rutile tantalum dioxide (P4_2/mnm)
functional: DFT-r2SCAN
unit-cell volume (6 atoms): 70.26 Å³